First-principles data

[MACE-MPA-0 (machine-learned potential)] Hg3Mg2O5 (I4/mmm): unit cell volume (20 atoms) = 271.0 Å³
[PBEsol] Ge4SiSn3 (P-43m): unit cell volume = 212.4 Å³, number of formula units Z = 1, volume per atom = 26.55 Å³
[r2SCAN] CdCu4O6Zn (Pmm2): unit cell volume = 130.8 Å³, number of formula units Z = 1
[LDA] BaBiLi2P (I4mm): unit cell volume (10 atoms) = 228.9 Å³
[r2SCAN] Cr2MnO5 (C2/c): unit cell volume = 310.1 Å³, number of formula units Z = 4
[LDA] CaGaN (P42/mmc): unit cell volume = 94.73 Å³, number of formula units Z = 2, volume per atom = 15.79 Å³
[r2SCAN] Th3SbN3 (P42/mnm): unit cell volume (28 atoms) = 609.6 Å³
[r2SCAN] ScCoSn (Pnma): unit cell volume = 222.7 Å³, number of formula units Z = 4